Computed values

According to r2SCAN, LaCuSb2 [No. 129] has a unit cell volume of 201.0 Å³ and a number of formula units Z of 2.
According to SevenNet-l3i5 (machine-learned potential), CaPbTi2O5Se [No. 38] has a unit-cell volume of 321.2 Å³ and a number of formula units Z of 2.
According to LDA, AlGa5N6 [No. 156] has a cell volume V (Z = 1) of 130.7 Å³ and a volume per atom of 10.89 Å³.
At the LDA level, Sn4S2TeSe [No. 6] shows a unit-cell volume of 207.4 Å³, a number of formula units Z of 1 and a volume per atom of 25.92 Å³.
At the r2SCAN level, Ca5Ni6Rh6Ga7 [No. 166] shows a unit cell volume (hexagonal axes) of 1168 Å³ and a number of formula units Z of 3.
According to AM05, zinc-blende silicon carbide has a unit cell volume of 82.63 Å³, a number of atoms in the cell of 8 and a volume per atom of 10.33 Å³.
According to PBEsol, CaAg2Sn [No. 123] has a unit-cell volume (4 atoms) of 85.56 Å³ and a volume per atom of 21.39 Å³.
According to EAM (force field), hexagonal Mg2Ni [No. 180] (remark: doubtful: it relaxed to a cell whose proportions differ from the given one's by over 8%) has a unit cell volume of 345.6 Å³ and a number of atoms in the cell of 18.
According to MACE-MPA-0+D3(BJ) (machine-learned potential), β-indium sulfide has a unit-cell volume (Z = 16) of 1888 Å³ and a volume per atom of 23.60 Å³.
According to r2SCAN, Lu8O11 [No. 2] has a unit cell volume (Z = 2) of 555.9 Å³ and a volume per atom of 14.63 Å³.
According to SevenNet-l3i5 (machine-learned potential), TiV2NiSi2 [No. 166] has a unit cell volume (hexagonal axes) of 279.2 Å³ and a number of atoms in the cell of 18.
According to r2SCAN, Ti2CuAuSi2 [No. 31] has a volume of the conventional unit cell (12 atoms) of 176.4 Å³.
At the PBEsol level, Nb8Cu3NiAl12 [No. 166] shows a conventional cell volume (hexagonal axes, 72 atoms) of 1068 Å³.
At the r²SCAN+rVV10 level, Na2CaCeBr8 [No. 10] shows a unit cell volume (12 atoms) of 386.6 Å³.
At the PBE level, CuAu-ordered In0.5Ga0.5Sb shows a conventional cell volume of 132.5 Å³ and a number of atoms in the cell of 4.
At the r2SCAN level, TaNb2Mo3 [No. 123] shows a cell volume V (6 atoms) of 99.91 Å³.